TeSe2 (C2) by r2SCAN and r2SCAN+rVV10 -> max. polar LO freq. 195 cm^-1
zinc sulfate (Cmcm) by r²SCAN -> max. polar LO freq. 1262 cm^-1
Tl2CO3 (C2/m) by r2SCAN and r2SCAN+rVV10 -> max. polar LO freq. 1457 cm^-1
C2H6K3O8P (P-1) by r2SCAN and r2SCAN+rVV10 -> max. polar LO freq. 3578 cm^-1
C4H6CoO6 (P2_1/c) by r2SCAN+U+rVV10 and HSE06 -> max. polar LO freq. 3260 cm^-1
Ca5Al6O14 (Cmc21) by r²SCAN -> max. polar LO freq. 945 cm^-1
Y2NiPtO6 (P2_1/c) by r2SCAN+U and HSE06 -> max. polar LO freq. 686 cm^-1
La2NiSnO6 (P2_1/c) by r2SCAN+U and HSE06 -> max. polar LO freq. 642 cm^-1
Ag2Sc2TiS6 (P-31m) by r²SCAN -> max. polar LO freq. 384 cm^-1
layered Li2MnO3 (C2/m) by r2SCAN+U and HSE06 -> max. polar LO freq. 746 cm^-1
Li3Al(BO3)2 (P-1) by r²SCAN -> max. polar LO freq. 1491 cm^-1
Tl2Co(H2P2O7)2·2H2O (P-1) by r2SCAN+U and HSE06 -> max. polar LO freq. 3438 cm^-1
Hf7TiO16 (P-1) by r²SCAN -> max. polar LO freq. 809 cm^-1
CsNa2Be6(BO3)5 (C2) by r²SCAN -> max. polar LO freq. 1479 cm^-1
Cs3MnO3 (P-1) by PBEsol+U -> max. polar LO freq. 599 cm^-1
Nd3Si2S8Br (C2/c) by r²SCAN -> max. polar LO freq. 579 cm^-1
Zn2NF (I-42d) by r²SCAN -> max. polar LO freq. 750 cm^-1
MgCN2 (R-3m) by r²SCAN -> max. polar LO freq. 2284 cm^-1
SrRuO4 (I41/amd) by r2SCAN and HSE06 -> max. polar LO freq. 874 cm^-1
BaCrSi4O10 (P4/ncc) by r2SCAN+U and HSE06 -> max. polar LO freq. 1285 cm^-1
TlC3H2Se (P-1) by r²SCAN -> max. polar LO freq. 3170 cm^-1
keatite (silica) by r²SCAN -> max. polar LO freq. 1285 cm^-1
MoTeO6 (R-3) by r²SCAN -> max. polar LO freq. 896 cm^-1
cesium iodate (R3m) by r²SCAN -> max. polar LO freq. 806 cm^-1